DFT results

Task: estimate the r2SCAN result for Sn3Au (space group I-42m).
Answer: bulk resistivity times mean free path along the axis where the product is largest 31.0 ×10⁻¹⁶ Ω m²

Task: estimate the SevenNet-l3i5 (machine-learned potential) result for ordered Ba0.5Ca0.5Eu2 (space group P4/mmm).
Answer: volume 46.9 A^3/atom

Q: What does r2SCAN give for spinel Rh2CuSe4?
A: The real part of the dielectric function at 633 nm is 8.9 and the dielectric loss factor ε″ at 633 nm wavelength is 15.

Task: estimate the HSE06+SOC result for valence-band holes in SbTe (space group P-3m1).
Answer: Seebeck coefficient α for a doping density of 1e+18/cm³ at 300 K 82 uV/K, Seebeck coefficient α for a doping density of 1e+19/cm³ at 300 K 89 uV/K and Seebeck coefficient α for a doping density of 1e+20/cm³ at 300 K 55 uV/K

Q: What does r2SCAN give for V2PdAgS4 (space group P-3m1)?
A: The bulk modulus B is 80 GPa.

Q: What does r2SCAN give for GaTlSiO4 (space group P31c)?
A: The calculated direct band gap with SOC is 4.31 eV.

Q: What does r²SCAN+rVV10 give for the NbSe2–single-layer MoSi2N4 interface?
A: The work of adhesion W_adh for rigid separation is 0.305 J/m2, the vertical distance between the monolayer and the surface is 3.359 angstrom, the contact work function is 5.788 eV and the shift of the vacuum level caused by the 2D overlayer is -0.378 eV.

Task: estimate the r2SCAN result for Pd3Pb2O9 (space group I23).
Answer: ΔEf -0.64 eV per atom

Task: estimate the r²SCAN+rVV10 with HSE06 band edges result for H vacancy in C8H8Cu2N8 (space group P21/c) (site 4e at 0.07 0.01 0.85) (remark: further charges may be stable).
Answer: zero-phonon line (ZPL) for hole capture at q = -1 2.71 eV, Franck–Condon shift for hole capture at charge -1 0.40 eV, average phonon energy ⟨ħω⟩ for hole trapping at a defect of charge -1 108 meV, crossing-point barrier for nonradiative multiphonon hole capture by the center in charge state -1 3.32 eV, luminescence band maximum for radiative capture of a hole by the defect with charge -1 2.31 eV and emission FWHM at 300 K for hole capture in charge state -1 0.50 eV

Task: estimate the PBE0 result for CuLa3GeSe7 (space group P6_3).
Answer: ΔEf -1.64 eV per atom

Q: What does r²SCAN+U give for CaCrP2O7 (space group P-1)?
A: The Cr NQCC (absolute value) is 8.58 MHz and the highest ν_NQR(Cr) is 4.58 MHz.

Q: What does r²SCAN+U shifted to the HSE06 gap give for Na2CaMoF8 (space group Pmmm)?
A: The n (E ∥ a, λ = 589 nm) is 1.60, the b-axis refractive index at 589 nm is 1.57 and the refractive index nc at 589 nm is 1.59.

Q: What does r2SCAN give for YPbF5 (space group C2/c)?
A: The mh* at 18° from [10−1] is 2.4 m_0, the hole effective mass along the b axis is 5.8 m_0 and the mh* at 2° from [101] is 6.4 m_0.

Q: What does r²SCAN+rVV10 give for AgGe2AsSe6 (space group C2/c)?
A: The mean Bader atomic volume of silver is 20.1 Å³, the mean Bader atomic volume of germanium is 15.9 Å³, the mean Bader atomic volume of arsenic is 22.3 Å³ and the mean Bader atomic volume of selenium is 29.5 Å³.

Task: estimate the MACE-MPA-0 (machine-learned potential) result for InAg4Pt (space group P-6m2).
Answer: single-crystal elastic constant C44 5.96 GPa and Poisson's ratio (Hill) 0.412

Task: estimate the r²SCAN+rVV10 result for C12H12FN5O3 (space group P-1).
Answer: NN C–C separation 1.38 angstrom

Q: What does r²SCAN and r²SCAN+rVV10 give for cristobalite-like germanium diselenide (space group I-42d) (remark: signs depend on the cell's orientation)?
A: The ionic contribution to the Pockels coefficient r41 is -2.35 pm/V and the ionic contribution to the Pockels coefficient r63 is -0.57 pm/V.

Q: What does HSE06 give for ordered Rb1.5Li0.5PuO3 (space group C2/m)?
A: The calculated lowest direct bandgap is 2.80 eV.

Q: What does r²SCAN+rVV10 give for glassy S0.53Sb0.22Se0.13Ge0.12 (remark: a learned potential made the glass)?
A: The specific heat capacity in the harmonic approximation at 100 K is 0.236 kJ/(kg K), the specific heat capacity in the harmonic approximation at 150 K is 0.296 kJ/(kg K), the specific heat capacity in the harmonic approximation at 200 K is 0.330 kJ/(kg K), the specific heat capacity in the harmonic approximation at 250 K is 0.351 kJ/(kg K), the specific heat capacity in the harmonic approximation at 300 K is 0.363 kJ/(kg K) and the specific heat capacity in the harmonic approximation at 400 K is 0.377 kJ/(kg K).

Task: estimate the r2SCAN result for Zn2Ag10La (space group Fmmm).
Answer: Drude plasma energy ħΩ_p 4.60 eV, RMS Fermi velocity 6.42 ×10⁵ m/s, ρ0 × λ 16.0 ×10⁻¹⁶ Ω m², min. plasma freq. 4.05 eV, largest intraband plasma frequency 5.20 eV and ρ0λ along the best axis 13.2 ×10⁻¹⁶ Ω m²

Q: What does r2SCAN give for Sr2LaZn9 (space group R-3m)?
A: The ⟨q_Bader⟩(Sr) is 1.24 e, the ⟨q_Bader⟩(La) is 1.39 e and the ⟨q_Bader⟩(Zn) is -0.43 e.

Task: estimate the r2SCAN result for AgCaSeF (space group P4/nmm).
Answer: calculated lowest direct bandgap 1.57 eV

Q: What does r²SCAN+rVV10 give for ordered Cs0.5Rb1.5NpS3 (space group C2/m)?
A: The abs(m_spin) on Np (SOC) is 2.70 μB.

Q: What does r2SCAN give for Sn7Ru2La3 (space group Cmmm)?
A: The calculated band gap is 0.00 eV.

Q: What does HSE06 give for valence-band holes in Bi2Ca2O5 (space group P-1)?
A: The Seebeck coefficient α for a doping density of 1e+18/cm³ at 300 K is 679 uV/K, the Seebeck coefficient α for a doping density of 1e+19/cm³ at 300 K is 481 uV/K, the Seebeck coefficient α for a doping density of 1e+20/cm³ at 300 K is 284 uV/K and the Seebeck coefficient α for a doping density of 1e+21/cm³ at 300 K is 97 uV/K.

Q: What does r2SCAN give for the In(Si)-Te(Si) associate in silicon (Si)?
A: The ΔE relative to the closest pair (lowest found, q = +1, d = 3.85 Å) is 0.74 eV, the ΔE relative to the closest pair (lowest found, q = +1, d = 4.52 Å) is 0.78 eV and the ΔE relative to the closest pair (lowest found, q = +1, d = 5.45 Å) is 0.89 eV.

Task: estimate the r²SCAN+rVV10 result for Ag substituting for Ir in Ir2Ni8Zn (space group C2/m) (1 in 6).
Answer: density of electronic states g(E) within roughly 0.4 eV on either side of the Fermi level 1.017 states/eV per atom, spin polarization near the Fermi level -49.74 %, net μ_spin per cell 18.07 μB and maximum local spin moment 0.743 μB

Q: What does r2SCAN give for ZrSrGeO5 (space group C2/c)?
A: The ε_inf is 3.60, the ionic permittivity is 14.9, the optical index n is 1.90, the double refraction is 0.085, the reflectance in the transparent region below the gap is 0.096 and the electronic polarizability is 12.5 Å³ per formula unit.

Task: estimate the DD-RSH-CAM result for F(Se) in Al2GeSe (space group I-42d).
Answer: (-/+) defect level above the top of the valence band 1.18 eV and (-/+) defect level below the bottom of the conduction band 0.71 eV

Q: What does r²SCAN+rVV10 give for Ba6Bi2NF (space group Fm-3m)?
A: The ⟨q_Bader⟩(Ba) is 1.11 e, the ⟨q_Bader⟩(Bi) is -1.92 e, the ⟨q_Bader⟩(N) is -1.87 e and the ⟨q_Bader⟩(F) is -0.91 e.

Q: What does r²SCAN+SOC give for TiPbO4 (space group I4_1md)?
A: The intrinsic σ/τ along the a axis at 900 K is 0.00046 ×10¹⁸ per Ω m s and the ratio of c-axis electrical conductivity to relaxation time at 900 K without doping is 0.00084 ×10¹⁸ per Ω m s.

Q: What does r2SCAN give for AlNi3Hf2 (space group P6_3/mmc)?
A: The Drude plasma energy ħΩ_p is 3.21 eV, the RMS Fermi velocity is 2.62 ×10⁵ m/s, the ρ0 × λ is 13.8 ×10⁻¹⁶ Ω m², the min. plasma freq. is 3.12 eV, the largest intraband plasma frequency is 3.39 eV and the ρ0λ along the best axis is 13.8 ×10⁻¹⁶ Ω m².